Calculated properties

Task: estimate the r²SCAN result for MoCr3Ga2C2 (P3m1).
Answer: worst-axis resistivity scaling figure of merit ρ0 × λ 142 ×10⁻¹⁶ Ω m² and spin polarization of the current 0.0 %

Q: What does r²SCAN give for SrIrSb (Pnma)?
A: The worst-axis resistivity scaling figure of merit ρ0 × λ is 25.3 ×10⁻¹⁶ Ω m².

Q: What does r²SCAN give for Y3HfAs4 (Cmmm)?
A: The worst-axis resistivity scaling figure of merit ρ0 × λ is 25.8 ×10⁻¹⁶ Ω m².

Q: What does r²SCAN give for FeNiPt2 (I4/mmm)?
A: The worst-axis resistivity scaling figure of merit ρ0 × λ is 9.18 ×10⁻¹⁶ Ω m² and the spin polarization of the current is 57 %.